Calculated properties

compound; space group; case; method; result
Ba2Ru2HgAs2; Amm2; (001) surface; r²SCAN+rVV10; surface formation energy 0.51 J/m²
rubidium lutetium sulfide (RbLuS2); R-3m; -; r2SCAN; static dielectric constant ε_0 11.0
MgLi5SiP; P-6m2; -; time-dependent LDA; position of the main maximum of −Im(1/ε) in TD-DFT 13.0 eV
rubidium manganese iodide (Rb2MnI6); I4/m; -; r²SCAN+rVV10; average volume per atom 38.5 Å^3/atom